Calculated properties

PdNi3 (R-3m, no. 166) was studied in PET-OMat-S (machine-learned potential), where its unit cell volume (hexagonal axes) equals 145.0 Å³ and its number of atoms in the cell equals 12.

RbCuCoO2 (R3m, no. 160) was studied in r2SCAN+U, where its unit cell volume (hexagonal axes, Z = 3) equals 212.7 Å³ and its volume per atom equals 14.18 Å³.

Within r²SCAN, wolframite-type ZnWO4 is found to have a cell volume V of 131.5 Å³ and a number of formula units Z of 2.

NiAg3In8 (C2) was studied in PET-OMat-S (machine-learned potential), where its unit-cell volume equals 531.8 Å³ and its number of atoms in the cell equals 24.

MgTiO3 (I4/mcm, no. 140) was studied in r²SCAN, where its volume of the unit cell equals 207.6 Å³ and its number of atoms in the cell equals 20.

Within PBE+U, Eu2Cu12Zn3Ga2 (R-3m, no. 166) is found to have a volume of the unit cell (hexagonal axes) of 873.8 Å³ and a number of formula units Z of 3.

Within revPBE+D3(BJ), BiTeCl (P63mc, no. 186) is found to have a unit cell volume of 189.3 Å³ and a number of formula units Z of 2.

EuCo4P3 (P4/mmm) was studied in SevenNet-l3i5 (machine-learned potential), where its cell volume equals 111.9 Å³ and its number of atoms in the cell equals 8.

Zr2HfSiO8 (I-4m2) was studied in MACE-MPA-0 (machine-learned potential), where its volume of the conventional unit cell equals 301.8 Å³ and its number of formula units Z equals 2.

tetragonal HfO2 was studied in LDA, where its unit cell volume (Z = 2) equals 63.41 Å³ and its volume per atom equals 10.57 Å³.

Within PBEsol, Cd3MnO4 (Pm-3m, no. 221) is found to have a unit cell volume of 100.1 Å³ and a number of formula units Z of 1.

Within r²SCAN, TaVAl (Imma, no. 74) is found to have a volume of the conventional unit cell of 185.2 Å³ and a number of atoms in the cell of 12.

Fe2BeSi2 (I4mm, no. 107) was studied in r²SCAN, where its volume of the conventional unit cell (Z = 2) equals 97.50 Å³.

GeTiO4 (Cmmm, no. 65) was studied in PBE, where its cell volume (12 atoms) equals 122.8 Å³.

In2GaAlSe6 (Cm) was studied in MACE-MPA-0+D3(BJ) (machine-learned potential), where its cell volume equals 485.8 Å³, its number of formula units Z equals 2 and its volume per atom equals 24.29 Å³.

KAg2SbS4 (I-42m, no. 121) was studied in PBE, where its unit-cell volume (Z = 2) equals 425.5 Å³.